First-principles data

Compound & Symmetry & Theory & Result \\
\hline
MgZrCr & P4/nmm & DFT (r2SCAN) & principal EFG component V$_{zz}$ at the Mg site -1.10 ×10²¹ V/m²; magnesium electric field gradient (EFG) asymmetry parameter 0.00; Mg quadrupolar coupling magnitude 5.31 MHz; highest Mg NQR frequency 1.59 MHz; principal EFG component V$_{zz}$ at the Zr site -3.23 ×10²¹ V/m²; zirconium electric field gradient (EFG) asymmetry parameter 0.00 \\
C$_{16}$H$_{20}$BrN & P2$_1$ & r²SCAN+rVV10 & principal EFG component V$_{zz}$ at the N site -8.67 ×10²¹ V/m²; nitrogen electric field gradient (EFG) asymmetry parameter 0.17; N quadrupolar coupling magnitude 4.28 MHz; highest N NQR frequency 3.39 MHz; principal EFG component V$_{zz}$ at the Br site 72.9 ×10²¹ V/m²; bromine electric field gradient (EFG) asymmetry parameter 0.10 \\
ordered Rb$_{0.5}$K$_{2.5}$Bi & P3m1 & r²SCAN+rVV10 & principal EFG component V$_{zz}$ at the Rb site -2.09 ×10²¹ V/m²; rubidium electric field gradient (EFG) asymmetry parameter 0.00; Rb quadrupolar coupling magnitude 6.74 MHz; highest Rb NQR frequency 3.37 MHz \\
Ta$_2$GaC & R3m & DFT (r2SCAN) & principal EFG component V$_{zz}$ at the Ga site -13.0 ×10²¹ V/m²; gallium electric field gradient (EFG) asymmetry parameter 0.00; Ga quadrupolar coupling magnitude 53.6 MHz; highest Ga NQR frequency 26.8 MHz; principal EFG component V$_{zz}$ at the C site 0.20 ×10²¹ V/m²; carbon electric field gradient (EFG) asymmetry parameter 0.00 \\
rhombohedral potassium thallium uranium bromide KTl₂UBr₆ & R3 & r²SCAN+U & principal EFG component V$_{zz}$ at the K site 0.53 ×10²¹ V/m²; potassium electric field gradient (EFG) asymmetry parameter 0.00; K quadrupolar coupling magnitude 0.772 MHz; highest K NQR frequency 0.386 MHz \\
Zr2RhIrGe2 & Pmc21 & DFT (r2SCAN) & principal EFG component V$_{zz}$ at the Rh site -3.18 ×10²¹ V/m²; rhodium electric field gradient (EFG) asymmetry parameter 0.63 \\
NaAlSi & P4/nmm & DFT (r2SCAN) & principal EFG component V$_{zz}$ at the Na site -0.12 ×10²¹ V/m²; sodium electric field gradient (EFG) asymmetry parameter 0.00; Na quadrupolar coupling magnitude 0.312 MHz; highest Na NQR frequency 0.156 MHz; principal EFG component V$_{zz}$ at the Al site -0.31 ×10²¹ V/m²; aluminum electric field gradient (EFG) asymmetry parameter 0.00 \\
BaLuAgSe$_2$S & Cmcm & r²SCAN+rVV10 & principal EFG component V$_{zz}$ at the Lu site 5.74 ×10²¹ V/m²; lutetium electric field gradient (EFG) asymmetry parameter 0.20; Lu quadrupolar coupling magnitude 485 MHz; highest Lu NQR frequency 103 MHz; principal EFG component V$_{zz}$ at the Se site 8.64 ×10²¹ V/m²; selenium electric field gradient (EFG) asymmetry parameter 0.38 \\
Ba$_2$In$_3$Bi$_5$ & Ibam & r²SCAN+rVV10 & principal EFG component V$_{zz}$ at the Ba site -5.34 ×10²¹ V/m²; barium electric field gradient (EFG) asymmetry parameter 0.09; Ba quadrupolar coupling magnitude 30.5 MHz; highest Ba NQR frequency 15.3 MHz \\
VCr4Mn5 & P4/mmm & DFT (r2SCAN) & principal EFG component V$_{zz}$ at the V site 1.88 ×10²¹ V/m²; vanadium electric field gradient (EFG) asymmetry parameter 0.00; V quadrupolar coupling magnitude 2.36 MHz; highest V NQR frequency 0.506 MHz \\
ordered Hf$_{0.75}$Zr$_{0.25}$Rh & R$\bar{3}$m & DFT (r2SCAN) & principal EFG component V$_{zz}$ at the Zr site -2.90 ×10²¹ V/m²; zirconium electric field gradient (EFG) asymmetry parameter 0.00; Zr quadrupolar coupling magnitude 12.3 MHz; highest Zr NQR frequency 3.70 MHz \\
Y$_2$NiAu$_3$Al$_4$ & P$\bar{4}$m2 & DFT (r2SCAN) & principal EFG component V$_{zz}$ at the Y site 3.25 ×10²¹ V/m²; yttrium electric field gradient (EFG) asymmetry parameter 0.24; principal EFG component V$_{zz}$ at the Ni site -1.18 ×10²¹ V/m²; nickel electric field gradient (EFG) asymmetry parameter 0.00; Ni quadrupolar coupling magnitude 4.63 MHz; highest Ni NQR frequency 2.32 MHz \\
Ag$_3$PuI$_2$Cl$_6$ & C2/m & r²SCAN+U & principal EFG component V$_{zz}$ at the I site -44.7 ×10²¹ V/m²; iodine electric field gradient (EFG) asymmetry parameter 0.42; I quadrupolar coupling magnitude 744 MHz; highest I NQR frequency 216 MHz \\
CoInTiSe$_3$ & P2$_1$/m & DFT (r2SCAN) & principal EFG component V$_{zz}$ at the Co site 2.61 ×10²¹ V/m²; cobalt electric field gradient (EFG) asymmetry parameter 0.11; Co quadrupolar coupling magnitude 26.5 MHz; highest Co NQR frequency 5.67 MHz; principal EFG component V$_{zz}$ at the In site 6.15 ×10²¹ V/m²; indium electric field gradient (EFG) asymmetry parameter 0.80 \\
Ra$_2$ZrSe$_4$ & I4/mmm & r²SCAN+rVV10 & principal EFG component V$_{zz}$ at the Ra site -6.93 ×10²¹ V/m²; radium electric field gradient (EFG) asymmetry parameter 0.00; principal EFG component V$_{zz}$ at the Zr site -0.62 ×10²¹ V/m²; zirconium electric field gradient (EFG) asymmetry parameter 0.00; Zr quadrupolar coupling magnitude 2.65 MHz; highest Zr NQR frequency 0.794 MHz \\
C8H24N7Ta & C2/m & r²SCAN+rVV10 & principal EFG component V$_{zz}$ at the Ta site -37.1 ×10²¹ V/m²; tantalum electric field gradient (EFG) asymmetry parameter 0.79; Ta quadrupolar coupling magnitude 2847 MHz; highest Ta NQR frequency 570 MHz \\
Sc$_6$Mg$_5$Sn & Cmmm & DFT (r2SCAN) & principal EFG component V$_{zz}$ at the Sn site 1.32 ×10²¹ V/m²; tin electric field gradient (EFG) asymmetry parameter 0.26 \\
Ta$_4$GaGeC$_2$ & P$\bar{6}$m2 & DFT (r2SCAN) & principal EFG component V$_{zz}$ at the Ga site -12.8 ×10²¹ V/m²; gallium electric field gradient (EFG) asymmetry parameter 0.00; Ga quadrupolar coupling magnitude 53.1 MHz; highest Ga NQR frequency 26.5 MHz; principal EFG component V$_{zz}$ at the Ge site -11.6 ×10²¹ V/m²; germanium electric field gradient (EFG) asymmetry parameter 0.00 \\
C$_{18}$H$_{14}$N$_2$O$_5$ & Cmc2$_1$ & r²SCAN+rVV10 & principal EFG component V$_{zz}$ at the N site -9.37 ×10²¹ V/m²; nitrogen electric field gradient (EFG) asymmetry parameter 0.42; N quadrupolar coupling magnitude 4.63 MHz; highest N NQR frequency 3.96 MHz \\
CrTcF$_6$ & C2/m & r²SCAN+U & principal EFG component V$_{zz}$ at the Cr site -1.15 ×10²¹ V/m²; chromium electric field gradient (EFG) asymmetry parameter 0.31; Cr quadrupolar coupling magnitude 4.17 MHz; highest Cr NQR frequency 2.12 MHz; principal EFG component V$_{zz}$ at the Tc site 17.7 ×10²¹ V/m²; technetium electric field gradient (EFG) asymmetry parameter 0.13 \\
AcRuAsH & P4/nmm & DFT (r2SCAN) & principal EFG component V$_{zz}$ at the Ac site -6.68 ×10²¹ V/m²; actinium electric field gradient (EFG) asymmetry parameter 0.00; principal EFG component V$_{zz}$ at the Ru site 0.51 ×10²¹ V/m²; ruthenium electric field gradient (EFG) asymmetry parameter 0.00; Ru quadrupolar coupling magnitude 5.70 MHz; highest Ru NQR frequency 1.71 MHz \\
SrCaLa$_2$Co & P4/mmm & DFT (r2SCAN) & principal EFG component V$_{zz}$ at the Sr site -0.58 ×10²¹ V/m²; strontium electric field gradient (EFG) asymmetry parameter 0.00; Sr quadrupolar coupling magnitude 4.29 MHz; highest Sr NQR frequency 0.715 MHz; principal EFG component V$_{zz}$ at the Ca site -5.58 ×10²¹ V/m²; calcium electric field gradient (EFG) asymmetry parameter 0.00 \\
Fe$_4$CuZn$_4$ & I4/mmm & DFT (r2SCAN) & principal EFG component V$_{zz}$ at the Zn site -2.08 ×10²¹ V/m²; zinc electric field gradient (EFG) asymmetry parameter 0.24; Zn quadrupolar coupling magnitude 6.15 MHz; highest Zn NQR frequency 1.82 MHz \\
YNiSi & I4$_1$md & DFT (r2SCAN) & principal EFG component V$_{zz}$ at the Y site -0.59 ×10²¹ V/m²; yttrium electric field gradient (EFG) asymmetry parameter 0.68; principal EFG component V$_{zz}$ at the Ni site 3.83 ×10²¹ V/m²; nickel electric field gradient (EFG) asymmetry parameter 0.56; Ni quadrupolar coupling magnitude 15.0 MHz; highest Ni NQR frequency 7.88 MHz \\